Nb2O5 (niobium pentoxide) (space group C2, no. 5), conduction electrons by HSE06 with spin–orbit coupling → thermoelectric power at 900 K and a carrier density of 1e+18 cm⁻³ -744 uV/K, thermoelectric power at 900 K and a carrier density of 1e+19 cm⁻³ -546 uV/K, thermoelectric power at 900 K and a carrier density of 1e+20 cm⁻³ -350 uV/K, thermoelectric power at 900 K and a carrier density of 1e+21 cm⁻³ -172 uV/K
Mg4ZrN4 (space group P-1), electrons by HSE06 with spin–orbit coupling → thermoelectric power at 900 K and a carrier density of 1e+18 cm⁻³ -511 uV/K, thermoelectric power at 900 K and a carrier density of 1e+19 cm⁻³ -315 uV/K, thermoelectric power at 900 K and a carrier density of 1e+20 cm⁻³ -139 uV/K
BiO(NO3) (bismuthyl nitrate) (space group Aem2, no. 39), conduction electrons by r²SCAN with spin–orbit coupling → thermoelectric power at 900 K and a carrier density of 1e+18 cm⁻³ -730 uV/K, thermoelectric power at 900 K and a carrier density of 1e+19 cm⁻³ -532 uV/K, thermoelectric power at 900 K and a carrier density of 1e+20 cm⁻³ -334 uV/K, thermoelectric power at 900 K and a carrier density of 1e+21 cm⁻³ -142 uV/K
CuInTe2 (space group I-42d), holes by HSE06 with spin–orbit coupling → thermoelectric power at 900 K and a carrier density of 1e+18 cm⁻³ 544 uV/K, thermoelectric power at 900 K and a carrier density of 1e+19 cm⁻³ 393 uV/K, thermoelectric power at 900 K and a carrier density of 1e+20 cm⁻³ 208 uV/K, thermoelectric power at 900 K and a carrier density of 1e+21 cm⁻³ 82 uV/K
Mg2V2O7 (magnesium pyrovanadate) (space group C2/c, no. 15), hole carriers by r²SCAN with spin–orbit coupling (remark: The holes are so heavy that they may hop rather than move in bands, which the calculation assumes) → thermoelectric power at 900 K and a carrier density of 1e+18 cm⁻³ 854 uV/K, thermoelectric power at 900 K and a carrier density of 1e+19 cm⁻³ 655 uV/K, thermoelectric power at 900 K and a carrier density of 1e+20 cm⁻³ 457 uV/K, thermoelectric power at 900 K and a carrier density of 1e+21 cm⁻³ 260 uV/K
In2Sc4O9 (space group P-3c1, no. 165), hole carriers by HSE06 with spin–orbit coupling → thermoelectric power at 900 K and a carrier density of 1e+18 cm⁻³ 852 uV/K, thermoelectric power at 900 K and a carrier density of 1e+19 cm⁻³ 654 uV/K, thermoelectric power at 900 K and a carrier density of 1e+20 cm⁻³ 456 uV/K, thermoelectric power at 900 K and a carrier density of 1e+21 cm⁻³ 259 uV/K
Ba3SeS2 (space group P-3m1, no. 164), hole carriers by r²SCAN with spin–orbit coupling → thermoelectric power at 900 K and a carrier density of 1e+18 cm⁻³ 768 uV/K, thermoelectric power at 900 K and a carrier density of 1e+19 cm⁻³ 569 uV/K, thermoelectric power at 900 K and a carrier density of 1e+20 cm⁻³ 373 uV/K, thermoelectric power at 900 K and a carrier density of 1e+21 cm⁻³ 189 uV/K
Cu2ZnSnS4 (space group P-42m), holes by HSE06 with spin–orbit coupling → thermoelectric power at 900 K and a carrier density of 1e+18 cm⁻³ 626 uV/K, thermoelectric power at 900 K and a carrier density of 1e+19 cm⁻³ 533 uV/K, thermoelectric power at 900 K and a carrier density of 1e+20 cm⁻³ 338 uV/K, thermoelectric power at 900 K and a carrier density of 1e+21 cm⁻³ 160 uV/K